## Ag1 In4 La1 S8 [R3m]
PET-OMAD-S (machine-learned potential) results
cell volume V (hexagonal axes): 997.2 Å³
number of atoms in the cell: 42

## Cs1 I3 Sc1 [P6₃/mmc]
r²SCAN results
cell volume V: 412.5 Å³
number of atoms in the cell: 10
volume per atom: 41.25 Å³

## Na3CaYTe4 [P-43m]
GGA-PBEsol results
cell volume V (9 atoms): 336.8 Å³

## Ge1 In2 N4 Zn1 [Pm]
MACE-MPA-0 (machine-learned potential) results
cell volume V (Z = 1): 112.1 Å³
volume per atom: 14.02 Å³

## Nb3N [Pnma]
r2SCAN+SOC results
cell volume V (Z = 4): 242.0 Å³

## Ca1 Pb1 S2 [P4/mmm]
GGA-PBE results
cell volume V: 101.5 Å³
number of atoms in the cell: 4

## B4 Nb1 Ta2 Zr1 [Pmm2]
TPSS results
cell volume V (Z = 1): 94.11 Å³

## Lu4 O4 Se3 [Amm2]
r²SCAN results
cell volume V: 374.5 Å³
number of formula units Z: 2
volume per atom: 17.02 Å³

## Ag2MgI4 [P-42m]
WC results
cell volume V (7 atoms): 251.5 Å³
volume per atom: 35.93 Å³

## Ag3 Ca2 Mg1 [P3̄m1]
r²SCAN results
cell volume V: 273.7 Å³
number of formula units Z: 2

## B2 Cs1 Ta8 Te8 [P422]
r²SCAN results
cell volume V: 516.0 Å³
number of atoms in the cell: 19
volume per atom: 27.16 Å³

## Ag1 Cu1 Ga2 Se4 [Amm2]
PBEsol+D3(BJ) results
cell volume V (Z = 2): 365.3 Å³

## zinc blende aluminum phosphide
GGA-PBEsol results
cell volume V (Z = 4): 163.5 Å³

## Ac1 Bi1 Li2 Rb1 Sb1 [C2/m]
HSE results
cell volume V (Z = 4): 787.7 Å³

## Cl2 Nb1 O4 Ta1 [P2₁/m]
r2SCAN+rVV10 results
cell volume V: 252.5 Å³
number of formula units Z: 2

## Zn3V4(PO4)6 [P-1]
r2SCAN+U results
cell volume V: 407.4 Å³
number of formula units Z: 1

## Ag2 Sm1 Zn1 [R3̄m]
r²SCAN results
cell volume V (hexagonal axes): 269.3 Å³
number of formula units Z: 3
volume per atom: 22.44 Å³

## Co1 Ni1 Si2 [P2₁]
r²SCAN results
cell volume V: 86.07 Å³
number of atoms in the cell: 8
volume per atom: 10.76 Å³

## Nb4Se3S5 [Cm]
r2SCAN+D3(BJ) results
cell volume V (24 atoms): 488.9 Å³

## YCuSnS3 [P21/m]
GGA-PBEsol results
cell volume V: 248.4 Å³
number of formula units Z: 2

## MgVN2 [P2/c]
r²SCAN results
cell volume V: 75.60 Å³
number of formula units Z: 2

## Ce1 P2 S7 Tl2 [P2₁/c]
revPBE results
remark: it relaxed far from the starting structure
cell volume V (Z = 4): 1504 Å³
volume per atom: 31.34 Å³

## C7 Sn1 [Cm]
DFT-LDA results
cell volume V: 161.2 Å³
number of formula units Z: 2

## Mg1 Pb3 Sn2 Te6 [C2/m]
HSE results
cell volume V (24 atoms): 777.2 Å³

## Al3 As3 Ga2 Sb2 [Imm2]
r2SCAN+D4 results
cell volume V: 500.5 Å³
number of atoms in the cell: 20

## brucite Mg(OH)2 [P-3m1]
r2SCAN+rVV10 results
cell volume V: 39.25 Å³
number of formula units Z: 1
volume per atom: 7.850 Å³

## Ta1 W1 [Cmmm]
GGA-PBE results
cell volume V (4 atoms): 68.09 Å³

## CdSb-type zinc monoarsenide
PET-MAD-S 1.6 (machine-learned potential) results
cell volume V: 310.5 Å³
number of atoms in the cell: 16

## B20 RuGe
GGA-PBEsol results
cell volume V (Z = 4): 112.7 Å³

## Ca1 Ge1 Mg1 [F4̄3m]
GGA-PBEsol results
cell volume V (Z = 4): 302.4 Å³

## Mg1 Mn2 Y4 Zn5 [I4mm]
PET-OMat-S (machine-learned potential) results
cell volume V: 490.4 Å³
number of atoms in the cell: 24
volume per atom: 20.43 Å³

## In4GeS3 [I4/mmm]
r²SCAN results
cell volume V (Z = 2): 354.1 Å³